PW91 predicts that intermetallic NbWMo in P3m1, No. 156 has a volume of the conventional unit cell of 49.59 Å³ and a number of formula units Z of 1.

GGA-PBEsol gives PdPt3SiGe3 in Pm, No. 6 a cell volume of 126.3 Å³, a number of atoms in the cell of 8 and a volume per atom of 15.79 Å³.

r2SCAN+rVV10 gives the neodymium telluride NdTe2 in P4/nmm, No. 129 a conventional cell volume (Z = 2) of 183.8 Å³.

r²SCAN gives TiNb3 in P4/mmm a cell volume V (4 atoms) of 71.20 Å³.

r²SCAN predicts that Pb2ZnCl6 in I4/mmm has a cell volume V of 434.0 Å³, a number of formula units Z of 2 and a volume per atom of 24.11 Å³.

vdW-DF2 predicts that ordered Mg0.5Cd0.5O in P4/mmm, No. 123 has a cell volume (4 atoms) of 50.33 Å³ and a volume per atom of 12.58 Å³.

r²SCAN predicts that intermetallic SrCaPd2Zn in Imm2, No. 44 has a cell volume V (10 atoms) of 226.1 Å³.

PET-OMat-S (machine-learned potential) gives ZrNbTa2Si4 in Pmmm a volume of the conventional unit cell of 131.5 Å³, a number of atoms in the cell of 8 and a volume per atom of 16.44 Å³.

HSE06 predicts that BiPb6TlCs8O12 in P1, No. 1 has a unit cell volume (Z = 1) of 782.9 Å³.

r²SCAN gives intermetallic MgAg4In in C2/m, No. 12 a volume of the conventional unit cell (12 atoms) of 218.4 Å³.

r²SCAN gives Ti6PbBi in F4132 a cell volume of 1202 Å³ and a number of formula units Z of 8.

r2SCAN+rVV10 gives the iron titanium telluride FeTiTe in F-43m, No. 216 a unit cell volume (Z = 4) of 197.8 Å³.